DFT results

monoclinic RaSnS2 [P21/c, no. 14], 119Sn Mössbauer spectrum / r²SCAN+rVV10 / chemical isomer shift of tin relative to SnO2 or CaSnO3: 2.80 mm/s / quadrupolar splitting for Sn: 1.63 mm/s / electric field gradient (EFG) Vzz at tin nuclei: -19.3 ×10²¹ V/m² / electric field gradient asymmetry η at the tin nucleus: 0.34
Al2SnO5 [Cmcm], 119Sn Mössbauer spectrum / r2SCAN meta-GGA / chemical isomer shift of tin relative to SnO2 or CaSnO3: 0.10 mm/s / quadrupolar splitting for Sn: -0.30 mm/s / electric field gradient (EFG) Vzz at tin nuclei: 3.46 ×10²¹ V/m² / electric field gradient asymmetry η at the tin nucleus: 0.60
monoclinic SnIr2Te6 [C2/m, no. 12], 119Sn Mössbauer spectrum / r²SCAN+rVV10 / chemical isomer shift of tin relative to SnO2 or CaSnO3: 2.74 mm/s / quadrupolar splitting for Sn: 0.87 mm/s / electric field gradient (EFG) Vzz at tin nuclei: -10.3 ×10²¹ V/m² / electric field gradient asymmetry η at the tin nucleus: 0.35
RhPdSn [Pnma], 119Sn Mössbauer spectrum / r2SCAN meta-GGA / chemical isomer shift of tin relative to SnO2 or CaSnO3: 1.45 mm/s / quadrupolar splitting for Sn: -0.90 mm/s / electric field gradient (EFG) Vzz at tin nuclei: 10.8 ×10²¹ V/m² / electric field gradient asymmetry η at the tin nucleus: 0.25